Calculated properties

Crystal & Symmetry & Case & Theory & Result \\
\hline
trigonal Se$_6$Sn$_2$Te & #162 & fixed Sn$_2$TeS$_6$ cell & DFT-r2SCAN & density of states within about 0.2 eV of the Fermi level 0.043 states/eV per atom \\
LaNiRhGa & R3m & - & DFT-r2SCAN & mean interband ε2 from 800 to 2500 nm 37 \\